DFT results

formula	theory	remark	density [g/cm³]	Young's modulus [GPa]	mean coordination	mean bond length [Å]	formation energy [eV/atom]
amorphous S48Si24Ge22Te6	r2SCAN+rVV10	a learned potential made the glass	2.806	21.691	2.890	2.291	-0.360